Computed values

formula; space group; case; measured; functional; result
MgTe; F-43m; -; -; r²SCAN; "lattice thermal conductivity (κ_xx + κ_yy + κ_zz)/3 at 300 K 18.70 W m-1 K-1; isotropic average of the lattice thermal conductivity tensor at 300 K in the absence of isotopic disorder 19.80 W m-1 K-1"
HfS2 (hafnium disulfide); No. 166; -; -; PET-OMat-S+D3(BJ) (machine-learned potential); "lattice thermal conductivity (κ_xx + κ_yy + κ_zz)/3 at 300 K 10.69 W m-1 K-1; lattice thermal conductivity perpendicular to the c axis at 300 K 14.57 W m-1 K-1; phonon thermal conductivity along the c-axis at 300 K 2.931 W m-1 K-1; isotropic average of the lattice thermal conductivity tensor at 300 K in the absence of isotopic disorder 10.75 W m-1 K-1"
Cd2MgSe2Te; No. 156; -; -; PET-MAD-S 1.6 (machine-learned potential); "lattice thermal conductivity (κ_xx + κ_yy + κ_zz)/3 at 300 K 6.233 W m-1 K-1; lattice thermal conductivity perpendicular to the c axis at 300 K 6.719 W m-1 K-1; phonon thermal conductivity along the c-axis at 300 K 5.261 W m-1 K-1; isotropic average of the lattice thermal conductivity tensor at 300 K in the absence of isotopic disorder 6.396 W m-1 K-1"
6H-silicon carbide; No. 186; +2.4% biaxial strain in the (0001) plane; "SiC (6H, P63mc): thermal conductivity = 4.9 W/(cm K) (293 K, doping 1e17 cm-3), thermal conductivity = 4.9 W/(cm K) (single crystal, in the basal plane, 300 K, n-type, N impurity 1e17 per cm3, longitudinal heat flow); unstrained SiC (6H, P63mc): thermal conductivity = 273 W/(m K) (single crystal, along c, 300 K, semi-insulating)"; PET-OMat-S (machine-learned potential); "lattice thermal conductivity (κ_xx + κ_yy + κ_zz)/3 at 300 K 222.8 W m-1 K-1; lattice thermal conductivity perpendicular to the c axis at 300 K 247.3 W m-1 K-1; phonon thermal conductivity along the c-axis at 300 K 173.9 W m-1 K-1; isotropic average of the lattice thermal conductivity tensor at 300 K in the absence of isotopic disorder 243.6 W m-1 K-1"
InAl2NP2; No. 119; +2.25% shear strain between [100] and [001]; -; PET-OMAD-S (machine-learned potential); "lattice thermal conductivity (κ_xx + κ_yy + κ_zz)/3 at 300 K 12.35 W m-1 K-1; lattice thermal conductivity perpendicular to the c axis at 300 K 15.59 W m-1 K-1; isotropic average of the lattice thermal conductivity tensor at 300 K in the absence of isotopic disorder 12.37 W m-1 K-1"
CuAu-ordered CuInS2; P-4m2; -; CuInS2 (chalcopyrite, I-42d): thermal conductivity = 0.037 W/(cm K); r²SCAN; "lattice thermal conductivity (κ_xx + κ_yy + κ_zz)/3 at 300 K 9.959 W m-1 K-1; lattice thermal conductivity perpendicular to the c axis at 300 K 10.74 W m-1 K-1; phonon thermal conductivity along the c-axis at 300 K 8.403 W m-1 K-1; isotropic average of the lattice thermal conductivity tensor at 300 K in the absence of isotopic disorder 10.02 W m-1 K-1"
zinc-blende magnesium selenide; No. 216; +0.75% biaxial strain in the (111) plane; -; r²SCAN; "lattice thermal conductivity (κ_xx + κ_yy + κ_zz)/3 at 300 K 27.21 W m-1 K-1; lattice thermal conductivity perpendicular to the c axis at 300 K 27.48 W m-1 K-1; phonon thermal conductivity along the c-axis at 300 K 26.68 W m-1 K-1; isotropic average of the lattice thermal conductivity tensor at 300 K in the absence of isotopic disorder 30.32 W m-1 K-1"